* BaSr2Te3 (P-3m1), 600 K: r²SCAN+rVV10 κph 3.1 W/(m·K), lattice thermal conductivity without isotope scattering 3.1 W/(m·K), phonon thermal conductivity κph in grains of size 100 nm 2.5 W/(m·K), thermal diffusivity of the lattice 2.9 mm²/s, constant-volume heat capacity 1.06 MJ/(m³ K), heat-capacity-weighted mean anharmonic linewidth relative to frequency (%) 2.3
* GeO6PdTe (P312): DFT (r2SCAN) cell volume per atom 11.4 Å³ per atom
* Se6TaTe2W3 (P-6m2): DFT (r2SCAN) (remark: doubtful: the average over energy may be far from the value at the Fermi level itself, and can even change the other way) density of states within about 0.4 eV of the Fermi energy 0.257 states/eV per atom
* Ce3GeNaS7 (P6_3): DFT (r2SCAN) net magnetic moment μ 0.25 Bohr magnetons per atom
* CrB-type GeY: SevenNet-l3i5 (machine-learned potential) softest optical mode frequency at q = 0 (negative if unstable) 63.91 cm-1
* HfMo6Ta5 (Immm): DFT (r2SCAN) first-neighbor distance r(Ta–Mo) 2.77 angstrom, first-neighbor distance r(Hf–Mo) 2.82 angstrom
* CrCs2LiS4 (Fddd): r²SCAN+rVV10 calculated total gap width in the non-metallic spin channel 2.00 eV
* Ag3Al2InSe6 (I-4), p-type conduction: r²SCAN + SOC (remark: The undoped crystal's own electrons and holes change the coefficient by 10 μV/K or more up to 10¹⁸ per cm³ at 900 K, and the second set's often at heavier doping and lower temperature too. Those values hang on the gap, and on giving electrons and holes the same relaxation time. r2SCAN usually makes a gap too narrow. HSE06 gives these bands a gap of 1.75 eV) thermoelectric power (TEP) at 900 K with doping of 1e+18 per cubic centimetre 728 μV/K, thermoelectric power (TEP) at 900 K with doping of 1e+19 per cubic centimetre 543 μV/K, thermoelectric power (TEP) at 900 K with doping of 1e+20 per cubic centimetre 347 μV/K, thermoelectric power (TEP) at 900 K with doping of 1e+21 per cubic centimetre 163 μV/K
* Ag3GeLa3Si2 (P-62m): PET-OMat-S (machine-learned potential) (remark: without LO-TO splitting) highest-frequency Γ mode without LO–TO splitting 235 cm-1
* Fe3Ge2Mg3Sn (Pmmn), double counting: fixed, bands: pbesol, kelvin: 600: PBEsol+DMFT at 600 K with a fixed double counting, paramagnetic band gap of the paramagnetic state from DMFT 0.0 eV, m*/m_band (DMFT) 4.17, Sommerfeld coefficient γ per formula unit from DMFT 113.9 mJ/(mol K²), largest long-time local moment (z component, paramagnetic DMFT) 1.73 μB, maximum root-mean-square z component of the instantaneous local moment in DMFT 2.28 μB
* O24P6Sn5 (R-3): DFT (r2SCAN) E above hull 0.0 meV per atom, atomisation energy per atom 5.17 eV per atom, calculated density 4.12 g/cm^3, spin-orbit-corrected formation energy per atom -2.170 eV per atom
* ScGaAl2S6 (C2/c): DFT (r2SCAN) 44 component of the elastic stiffness tensor in Voigt notation 49.7 GPa, 55 component of the elastic stiffness tensor in Voigt notation 40.5 GPa, 66 component of the elastic stiffness tensor in Voigt notation 12.9 GPa, 15 component of the elastic stiffness tensor in Voigt notation 6.7 GPa, 25 component of the elastic stiffness tensor in Voigt notation 12.1 GPa, 35 component of the elastic stiffness tensor in Voigt notation -15.1 GPa
* LiCr(CO3)(SO4) (P21): hybrid DFT (HSE06) calculated minimum vertical gap between the valence and conduction bands 4.83 eV
* KAuPSe2S (C2/m): r²SCAN+rVV10 hole eff. mass (b direction) 0.42 m_0, hole eff. mass (10° from ab-plane normal) 1.5 m_0, hole effective mass mh* at 10° from [100] 1.8 m_0
* BaIrIn2 (Cmcm), (001) surface, 4.0 Å film: r²SCAN+SOC work function φ 3.41 eV
* BiF3 (Cmcm), (001) surface, 10.9 Å film: r²SCAN+D4+SOC E_vac − E_VBM 8.61 eV
* MgCr7(SO4)12 (P1): r²SCAN+U magnetisation μ0M 0.28 T, spin polarization ratio at the Fermi level 100 %
* LiMoO7P2 (P2_1): r²SCAN+U shifted to the HSE06 gap static refractive index n(0) 1.69, clamped-ion dielectric permittivity ε(∞) 2.86, refractive index at 589 nm 1.71, optical birefringence (λ → ∞) 0.026, birefringence at 589 nm 0.028, Abbe number (νd) 48
* N5Nb4(110) slab (I4/m), 4.8 Å slab: r²SCAN+SOC (remark: doubtful: it includes the strain energy of another functional's geometry) surface formation energy 2.32 J m⁻²
* AuBr4Pu (C2/c): hybrid DFT (HSE06) calculated electronic band gap 3.10 eV
* LaNi4Sn2Y (P-6m2), Cu_{Ni} center (next to 1 La, 4 Ni, 3 Sn and 3 Y), 1 in every 16 substituted: hybrid DFT (HSE06) density of states within about 0.4 eV of the Fermi energy 0.485 states/eV per atom
* sinoite (N2OSi2): MPB, on r²SCAN with the gap of HSE06 min. pitch of two adjacent waveguides operating at 532 nm 1351 nm
* Rb3Se6SmY2 (C2/m): r²SCAN+rVV10 me* (DOS) 1.4 m_0, effective density of states at the conduction band edge at 300 K 4e+19 cm^-3, energy of the next conduction band above the lowest one 0.31 eV, hole eff. mass 0.76 m_0, hole DOS effective mass 1.5 m_0, effective density of states in the valence band at 300 K 4.4e+19 cm^-3
* CeF6La (Amm2): r²SCAN+U first-neighbor distance r(Ce–F) 2.39 angstrom, first-neighbor distance r(La–F) 2.39 angstrom
* Sc2ZrInO (P4/mmm): DFT (r2SCAN) CIE L* 78, color coordinate a* 4, color parameter b* -2, chroma in the CIE L*a*b* colour space 4
* CaIrO6Sc (P-31c): DFT (r2SCAN) average Bader charge of Ca 1.66 e, average Bader charge of Sc 2.10 e, average Bader charge of Ir 2.44 e, average Bader charge of O -1.03 e
* RbTeCl6 (R-3m): r²SCAN+rVV10 density of states at the Fermi energy including spin-orbit interaction 0.37 per eV per atom
* Bi3Te4(0001) slab (R-3m): r²SCAN+rVV10 work function φ 4.43 eV
* BaF8Y2 (C2/m): DFT (r2SCAN) static dielectric constant κ 10.0
* PdCuSn2 (Fm-3m): hybrid DFT (HSE06) density of states within about 0.2 eV of the Fermi energy 0.399 states/eV per atom, ⟨vF⟩ 11.24 10⁵ m/s
* Hf2CCl2 (P-3m1): hybrid DFT (HSE06) calculated electronic band gap 0.00 eV
* Cd3Zn4S7 (R3m): DFT (LDA) enthalpy of formation -0.79 eV per atom